Calculated properties

At the DFT-r2SCAN level, IrSnU (P-62m) shows an energy above the convex hull of 0.0 meV per atom, a cohesive energy per atom of 5.95 eV per atom, a density of 14.16 g/cm³ and a DFT+SOC formation energy of -0.675 eV per atom.
According to r2SCAN+rVV10, Br$_2$ClCsLi$_2$ (Cmcm) has an energy above the convex hull of 21 meV per atom, a cohesive energy per atom of 3.34 eV per atom and a density of 3.33 g/cm³.
At the DFT-r2SCAN level, Na$_2$O$_6$RhSc$_2$ (C2/m) shows an energy above the convex hull of 60 meV per atom, a cohesive energy per atom of 5.44 eV per atom and a density of 4.09 g/cm³.
According to DFT-r2SCAN, RbTlGeO2S (P-1) has an energy above the convex hull of 80 meV per atom, a cohesive energy per atom of 3.90 eV per atom, a density of 5.10 g/cm³ and a DFT+SOC formation energy of -1.314 eV per atom.
According to DFT-r2SCAN, CsHg2F5 (Immm) has an energy above the convex hull of 26 meV per atom, a cohesive energy per atom of 2.71 eV per atom, a density of 7.73 g/cm³ and a DFT+SOC formation energy of -1.941 eV per atom.
According to DFT-r2SCAN, NbBiSrBaO6 (P222, no. 16) has an energy above the convex hull of 51 meV per atom, a cohesive energy per atom of 5.64 eV per atom, a density of 6.72 g/cm³ and a DFT+SOC formation energy of -2.630 eV per atom.
According to DFT-r2SCAN, As$_4$Pd$_4$Ti$_3$ (I-42m) has an energy above the convex hull of 80 meV per atom, a cohesive energy per atom of 4.48 eV per atom and a density of 7.09 g/cm³.
According to r2SCAN+rVV10, Se$_4$Sr$_2$Zr (Pbam) has an energy above the convex hull of 34 meV per atom, a cohesive energy per atom of 4.96 eV per atom and a density of 4.91 g/cm³.
According to DFT-r2SCAN, ABW-type AlCsO$_4$Si has an energy above the convex hull of 0.0 meV per atom, a cohesive energy per atom of 5.94 eV per atom and a density of 3.65 g/cm³.
According to DFT-r2SCAN, NiPtRhZn (F-43m) has an energy above the convex hull of 50 meV per atom, a cohesive energy per atom of 4.59 eV per atom, a density of 13.23 g/cm³ and a DFT+SOC formation energy of -0.267 eV per atom.
At the r2SCAN+rVV10 level, Ag$_2$Rb$_2$S$_4$U (C2/m) shows an energy above the convex hull of 0.0 meV per atom, a cohesive energy per atom of 4.16 eV per atom, a density of 5.51 g/cm³ and a DFT+SOC formation energy of -1.227 eV per atom.
As measured, InOF (Fddd) has a density of 6.6 g/cm³. According to DFT-r2SCAN, InOF (Fddd) has an energy above the convex hull of 0.0 meV per atom, a cohesive energy per atom of 4.34 eV per atom and a density of 6.57 g/cm³.